Calculated properties

Within r2SCAN+rVV10, Cl10 Cs3 O1 Ru2 [No. 139] is found to have a ħω_p of 0.59 eV, a square root of the mean-square Fermi velocity of 0.83 ×10⁵ m/s, a ρ_0λ product of 120 ×10⁻¹⁶ Ω m², a smallest principal plasma frequency of 0.03 eV, a maximum plasma energy ħω_p of 0.73 eV and a product of bulk resistivity and mean free path (ρ_0λ) along the optimal axis of 80.0 ×10⁻¹⁶ Ω m².
Within r2SCAN, Si10 Ti1 W4 [No. 139] is found to have a ħω_p of 3.07 eV, a square root of the mean-square Fermi velocity of 5.35 ×10⁵ m/s, a ρ_0λ product of 29.9 ×10⁻¹⁶ Ω m², a smallest principal plasma frequency of 1.18 eV, a maximum plasma energy ħω_p of 3.67 eV and a product of bulk resistivity and mean free path (ρ_0λ) along the optimal axis of 21.1 ×10⁻¹⁶ Ω m².